First-principles data

MgZn2As2 (I41/acd), temperature: 300 | Boltzmann equation in PET-MAD, on a structure that the potential relaxed and DFT didn't | mean width of the phonons, as a share of their frequency, at 300 K by the Boltzmann equation in a learned potential 8.67 %
Ni(BF₄)F (No. 15), temperature: 300 | Boltzmann equation in PET-OMat, on a structure that the potential relaxed and DFT didn't | mean width of the phonons, as a share of their frequency, at 300 K by the Boltzmann equation in a learned potential 16.47 %